DFT results

| Crystal | Symmetry | Theory | Remark | Magnetic moment per formula unit [μB] |
|---|---|---|---|---|
| Sc6Ti6ON10 | C2/m | DFT-r2SCAN | - | 0.00 |
| Fe3Pt | Fm-3m, no. 225 | DFT-r2SCAN | - | 9.39 |
| Ac2CrAlO6 | P4/mmm | r2SCAN+SOC | not the ground state | 3.0 |
| SrIr2O6 | P-31m | DFT-HSE06 | other calculations of this phase find no net moment | 4.00 |
| ThCo11 | I4_1/amd, no. 141 | DFT-r2SCAN | - | 17.84 |
| wurtzite MnO | P63mc | DFT-r2SCAN | - | 0.00 |
| GaNbO3 | Fd-3m, no. 227 | DFT-r2SCAN | - | 0.00 |
| BaY2NiO5 | Immm, no. 71 | DFT-PBE | - | 0.00 |